{"formula": "B2 RuAl", "sg": "Pm-3m", "xc": "HSE06+D3", "volume of the conventional unit cell [Å³]": 25.28, "number of atoms in the cell": 2}
{"formula": "SnAuNa2", "sg": "F-43m, no. 216", "xc": "r2SCAN", "unit-cell volume (16 atoms) [Å³]": 341.0, "volume per atom [Å³]": 21.31}
{"formula": "Hf3Rh4Sn4", "sg": "P-43m", "xc": "r2SCAN", "conventional cell volume (Z = 1) [Å³]": 245.1}
{"formula": "Cu2AgO4", "sg": "P2_1, no. 4", "xc": "r2SCAN", "unit cell volume [Å³]": 154.0, "number of formula units Z": 2}
{"formula": "FeBe35Se36", "sg": "P1, no. 1", "xc": "r2SCAN", "unit cell volume [Å³]": 1326, "number of formula units Z": 1}
{"formula": "TiCaO3", "sg": "R3m, no. 160", "xc": "PBEsol", "unit cell volume (hexagonal axes, 15 atoms) [Å³]": 173.6, "volume per atom [Å³]": 11.57}
{"formula": "WHg3N4", "sg": "I-42m, no. 121", "xc": "r2SCAN", "cell volume (16 atoms) [Å³]": 258.9}
{"formula": "Cu4Li2Pt", "sg": "I4/mmm, no. 139", "xc": "vdW-DF-cx", "unit cell volume [Å³]": 190.1, "number of formula units Z": 2}
{"formula": "AlAsO4", "sg": "P2_1, no. 4", "xc": "r2SCAN", "unit cell volume (Z = 2) [Å³]": 196.5}
{"formula": "GaPdCaSr", "sg": "Amm2, no. 38", "xc": "r2SCAN", "unit cell volume [Å³]": 221.3, "number of formula units Z": 2}
{"formula": "CO2-V", "xc": "r2SCAN", "unit-cell volume [Å³]": 90.72, "number of atoms in the cell": 12}
{"formula": "BiZnAg", "sg": "C2/m, no. 12", "xc": "r2SCAN+rVV10", "cell volume (12 atoms) [Å³]": 266.5, "volume per atom [Å³]": 22.21}